Formula; Space group; Method; Result; experiment
FrAgUSe₃; Cmcm, #63; r²SCAN+rVV10; U local moment 2.03 μ_B; -
Mg₃NiIr₂In₃; P6̄2m, #189; r²SCAN; "ε2^inter(0.5 eV) 102; ε2^inter(0.75 eV) 46; ε2^inter(1 eV) 45; ε2^inter(1.25 eV) 29; ε2^inter(1.5 eV) 21; ε2^inter(2 eV) 14"; -
In₃Ga₂Sn₂; C2/m, #12; r²SCAN; DOS at EF with SOC 0.39 per eV per atom; -
NaBiCoF₆; P3̄1c, #163; r²SCAN+U shifted to the HSE06 gap; "refractive index extrapolated to infinite wavelength 1.61; high-frequency relative permittivity 2.58; 589 nm refractive index 1.63; double refraction at long wavelengths 0.004; birefringence (λ = 589 nm) 0.003; Abbe coefficient 40"; -
rock-salt NbC; -; GGA-PBEsol; "density ρ 7.91 g/cm^3; signed distance to the hull of all other phases (positive above) 12 meV atom⁻¹; D(EF) 0.36 per eV per atom"; density 7.78 g/cm³ (theoretical density)
Fe₄Pd₁₅Bi; P4/mmm, #123; r²SCAN; electronic density of states at the Fermi level N(EF) 0.42 per eV per atom; -
Tl₂Np₂PuS₆; C2/m, #12; r²SCAN+rVV10; "Drude plasma frequency 0.74 eV; root-mean-square Fermi velocity 1.60 ×10⁵ m/s; interconnect figure of merit ρλ 156 ×10⁻¹⁶ Ω m²; minimum plasma frequency 0.02 eV; Drude plasma energy (maximum over directions) 0.97 eV; resistivity–mean free path product along the best axis 93.3 ×10⁻¹⁶ Ω m²"; -
Mn₂Co₂RhPtAl₂; P4̄m2, #115; r²SCAN + spin-orbit coupling; "Rh orbital moment for magnetization along the c axis -0.009 μ_B; Pt orbital moment for magnetization along the c axis 0.023 μ_B; orbital moment of Rh for a-axis magnetisation -0.009 μ_B; orbital moment of Pt for a-axis magnetisation 0.024 μ_B"; -